{"compound": "Nb3SiN", "space_group": "Cmcm", "method": "r²SCAN", "unit-cell volume (20 atoms) [Å³]": 281.8}
{"compound": "rhombohedral HfScLaBaO6", "space_group": "R3", "method": "r²SCAN", "unit-cell volume (hexagonal axes) [Å³]": 420.6, "number of atoms in the cell": 30}
{"compound": "triclinic CoBa3C4", "space_group": "P-1", "method": "PET-OMat-S (machine-learned potential)", "unit-cell volume [Å³]": 170.9, "number of formula units Z": 1}
{"compound": "Zr2GeSi3", "space_group": "C2", "method": "r²SCAN", "unit-cell volume [Å³]": 203.4, "number of atoms in the cell": 12}
{"compound": "orthorhombic AuLiTe", "space_group": "Cmcm", "method": "HSE", "unit-cell volume [Å³]": 333.5, "number of formula units Z": 4}
{"compound": "orthorhombic Al4MoW3B4", "space_group": "Imm2", "method": "r²SCAN", "unit-cell volume [Å³]": 277.0, "number of atoms in the cell": 24}
{"compound": "Pb2ZrTiO6", "space_group": "Pmm2", "method": "MACE-MPA-0 (machine-learned potential)", "remark": "doubtful: it relaxed to a cell whose proportions differ from the given one's by over 8%", "unit-cell volume [Å³]": 147.3, "number of atoms in the cell": 10, "volume per atom [Å³]": 14.73}
{"compound": "elpasolite-type InAgCs2F6", "method": "HSEsol", "unit-cell volume (Z = 4) [Å³]": 727.6}
{"compound": "orthorhombic AlMnSi", "space_group": "Pnma", "method": "GGA-PBEsol", "unit-cell volume (Z = 4) [Å³]": 142.3}
{"compound": "monoclinic AlGa3NSbAs2", "space_group": "Pm", "method": "SOGGA11", "unit-cell volume (Z = 1) [Å³]": 163.9, "volume per atom [Å³]": 20.49}
{"compound": "tetragonal InAl", "space_group": "P4/mmm", "method": "r²SCAN", "unit-cell volume (2 atoms) [Å³]": 42.59}
{"compound": "cubic YOF", "space_group": "F-43m", "method": "r²SCAN", "unit-cell volume [Å³]": 155.9, "number of atoms in the cell": 12}